Q: What does r2SCAN+rVV10 give for the tantalum carbide (100)/platinum (100) interface?
A: The work of separation per unit area is 3.57 J/m2, the smallest cross-interface atomic separation is 2.18 Å and the contact potential difference (CPD) is -2.18 eV.